Calculated properties

## gallium mononitride, interstitial Cu (Cu_i) diffusion, q = +1
CCSD(T) embedded in RPA+ results
remark: this method missed its lab check
energy barrier for diffusion within the (0 0 1) plane: 0.80 eV

## TiSi2(001) [Cmcm]/InSb(110) stack
r²SCAN+rVV10 with HSE06 band edges results
remark: this method failed a lab check: a barrier's change between two metals on one substrate
E_c − E_F at the interface: -0.34 eV
E_F − E_v at the interface: 0.43 eV